First-principles data

V₂Cu [#69], ε_biax = +2.4% in the (001) plane, all other strains zero; GGA-PBEsol; mean Fermi velocity 3.186 10⁵ m/s; energy relative to the unstrained cell 16.29 meV/atom; mean in-plane stress, positive in tension 8.507 GPa
Sr₂CuSi [#160]; GGA-PBEsol (remark: doubtful); mean Fermi velocity 2.729 10⁵ m/s
PdCd [#221]; HSEsol (remark: doubtful); mean Fermi velocity 9.076 10⁵ m/s
L10 AuCu [P4/mmm], -0.8% uniaxial strain along [001]; r²SCAN (remark: doubtful); mean Fermi velocity 9.876 10⁵ m/s
AuPdIn₂ [#6]; N12 (remark: doubtful); mean Fermi velocity 7.880 10⁵ m/s
GaAs [P63/mmc]; MS1 (remark: doubtful); mean Fermi velocity 8.448 10⁵ m/s
zirconium monosulfide [#129], +2% biaxial strain parallel to (001); LDA (VWN) (remark: doubtful); mean Fermi velocity 4.926 10⁵ m/s
LaIn₂Al [#123]; GGA-PBEsol (remark: doubtful); mean Fermi velocity 6.028 10⁵ m/s
NbAl [Fd-3m]; r²SCAN (remark: doubtful); mean Fermi velocity 4.544 10⁵ m/s
simple cubic elemental silicon; GGA-PBEsol (remark: doubtful); mean Fermi velocity 13.06 10⁵ m/s
Ba₂SrNa [#216]; rMS-RPBEl (remark: doubtful); mean Fermi velocity 2.513 10⁵ m/s